DFT results

Compound, Space group, Method, Colour CIELAB (L*), Colour CIELAB (a*), Colour CIELAB (b*), Colour CIELAB (C*)
Sr4Ag2Ga, "R-3m, #166", DFT-r2SCAN, 81, 4, 13, 13
CaYAu4Zn2, "P4/mmm, #123", DFT-r2SCAN, 92, -1, 9, 9